DFT results

| crystal | symmetry | theory | result |
|---|---|---|---|
| SrCoZn11 | C2/m | r2SCAN meta-GGA | volume 16 Å³ per atom |
| trirutile V2WO6 | - | r2SCAN+U | vibrational free energy (50 K) 71 meV/atom; vibrational free energy (100 K) 70 meV/atom; vibrational free energy (200 K) 63 meV/atom; vibrational free energy (298 K) 48 meV/atom; vibrational free energy (600 K) -30 meV/atom; vibrational free energy (1000 K) -189 meV/atom |
| Rb2K2ZnP2 | R-3m | r2SCAN+rVV10 | mean Bader basin volume (Rb) 32.5 Å³; mean Bader basin volume (K) 25.7 Å³; mean Bader basin volume (Zn) 28.1 Å³; mean Bader basin volume (P) 48.8 Å³ |
| LaRhSn2 | Cmcm | r2SCAN meta-GGA | shear modulus 34.2 GPa; Young's modulus 91.2 GPa; Poisson ratio 0.33; density 8.17 g/cm³; hydrostatic bulk modulus 90.7 GPa; universal anisotropy index 1.6 |